intermetallic PtCuZn2 [I4/mmm] / r2SCAN meta-GGA / hyperbolic spectral bandwidth Δ(ħω) 0.00 eV / average imaginary part of the interband relative permittivity (800–2500 nm) 28
Cu3Zn2 [C2/m] / r2SCAN meta-GGA / hyperbolic spectral bandwidth Δ(ħω) 0.00 eV / average imaginary part of the interband relative permittivity (800–2500 nm) 16
intermetallic AgBi [P21/m] / r2SCAN+rVV10 / hyperbolic spectral bandwidth Δ(ħω) 0.00 eV / average imaginary part of the interband relative permittivity (800–2500 nm) 32
platinum silver boride Pt9Ag3B5 [P-62m] / r2SCAN meta-GGA / hyperbolic spectral bandwidth Δ(ħω) 0.00 eV / average imaginary part of the interband relative permittivity (800–2500 nm) 41
intermetallic Sc3Ag2In3 [P-62m] / r2SCAN meta-GGA / hyperbolic spectral bandwidth Δ(ħω) 0.00 eV / average imaginary part of the interband relative permittivity (800–2500 nm) 34
MgRu4Si3 [P4/mmm] / r2SCAN meta-GGA / hyperbolic spectral bandwidth Δ(ħω) 0.00 eV / average imaginary part of the interband relative permittivity (800–2500 nm) 5.1
La4Sb2AsTe [P2/m] / r2SCAN+rVV10 / hyperbolic spectral bandwidth Δ(ħω) 0.00 eV / average imaginary part of the interband relative permittivity (800–2500 nm) 1.6
Pd5Bi6 [Immm] / r2SCAN meta-GGA / hyperbolic spectral bandwidth Δ(ħω) 0.00 eV / average imaginary part of the interband relative permittivity (800–2500 nm) 43
intermetallic Ti2Fe3Zn [P63/mmc] / r2SCAN meta-GGA / hyperbolic spectral bandwidth Δ(ħω) 0.00 eV / average imaginary part of the interband relative permittivity (800–2500 nm) 43
intermetallic SrMg2PtAu [I4mm] / r2SCAN meta-GGA / hyperbolic spectral bandwidth Δ(ħω) 0.00 eV / average imaginary part of the interband relative permittivity (800–2500 nm) 30
intermetallic Sr2GaAl [P21/m] / r2SCAN meta-GGA / hyperbolic spectral bandwidth Δ(ħω) 0.00 eV / average imaginary part of the interband relative permittivity (800–2500 nm) 18
Mg3AgZn2 [Cmmm] / r2SCAN meta-GGA / hyperbolic spectral bandwidth Δ(ħω) 0.00 eV / average imaginary part of the interband relative permittivity (800–2500 nm) 52
intermetallic BaPdPtSn [R3m] / r2SCAN meta-GGA / hyperbolic spectral bandwidth Δ(ħω) 0.86 eV / average imaginary part of the interband relative permittivity (800–2500 nm) 11
intermetallic VFePd4 [Pmmm] / r2SCAN meta-GGA / hyperbolic spectral bandwidth Δ(ħω) 0.00 eV / average imaginary part of the interband relative permittivity (800–2500 nm) 47
intermetallic LaPt4GaAl2 [R-3m] / r2SCAN meta-GGA / hyperbolic spectral bandwidth Δ(ħω) 0.10 eV / average imaginary part of the interband relative permittivity (800–2500 nm) 38
intermetallic TaPdZn2 [P4/mmm] / r2SCAN meta-GGA / hyperbolic spectral bandwidth Δ(ħω) 0.00 eV / average imaginary part of the interband relative permittivity (800–2500 nm) 36
YPt2Ga2 [P4/nmm] / r2SCAN meta-GGA / hyperbolic spectral bandwidth Δ(ħω) 0.00 eV / average imaginary part of the interband relative permittivity (800–2500 nm) 47
Sc3IrCu2Al3 [P-62m] / r2SCAN meta-GGA / hyperbolic spectral bandwidth Δ(ħω) 0.00 eV / average imaginary part of the interband relative permittivity (800–2500 nm) 35
intermetallic AgGa3Al [P63mc] / r2SCAN meta-GGA / hyperbolic spectral bandwidth Δ(ħω) 0.00 eV / average imaginary part of the interband relative permittivity (800–2500 nm) 113
intermetallic Ca5Pt2Sn [I4/mcm] / r2SCAN meta-GGA / hyperbolic spectral bandwidth Δ(ħω) 0.00 eV / average imaginary part of the interband relative permittivity (800–2500 nm) 19
intermetallic ZrTa5Mo6 [Immm] / r2SCAN meta-GGA / hyperbolic spectral bandwidth Δ(ħω) 0.00 eV / average imaginary part of the interband relative permittivity (800–2500 nm) 33
intermetallic Mg2Tl [P-62m] / r2SCAN meta-GGA / hyperbolic spectral bandwidth Δ(ħω) 0.00 eV / average imaginary part of the interband relative permittivity (800–2500 nm) 47
La2Au6Al3 [R-3c] / r2SCAN meta-GGA / hyperbolic spectral bandwidth Δ(ħω) 0.00 eV / average imaginary part of the interband relative permittivity (800–2500 nm) 50
ZrTa2Nb6 [C2/m] / r2SCAN meta-GGA / hyperbolic spectral bandwidth Δ(ħω) 0.00 eV / average imaginary part of the interband relative permittivity (800–2500 nm) 44